| Formula | Symmetry | Method | Result |
|---|---|---|---|
| SrBaNaO6I | F-43m | WC | cell volume V (40 atoms) 563.8 Å³ |
| CsAs4O6Cl | P6/mmm | vdW-DF3-opt2 | cell volume V 229.2 Å³; number of formula units Z 1; volume per atom 19.10 Å³ |